Calculated properties

formula & symmetry & functional & remark & result \\
\hline
LaYAg$_{2}$ & Fm$\bar{3}$m, No. 225 & r²SCAN+SOC & - & conventional cell volume (16 atoms) 414.3 Å³ \\
BaSrTi$_{2}$O$_{6}$ & Pmm2, No. 25 & rigid-ion Morse (force field) & doubtful & cell volume V 124.5 Å³; number of atoms in the cell 10; volume per atom 12.45 Å³ \\
InAlPSb & P$\bar{4}$m2, No. 115 & GGA-PBEsol & - & unit cell volume 216.2 Å³; number of formula units Z 2 \\
Sr$_{2}$Cu$_{6}$As$_{5}$ & I4/mmm, No. 139 & r²SCAN & - & unit cell volume 463.1 Å³; number of formula units Z 2 \\